First-principles data

Formula & Symmetry & Case & Theory & Work function [eV] \\
\hline
Mg2CuAl & P63/mmc & (0001) surface, 12.6 Å film & vdW-DF & 2.38 \\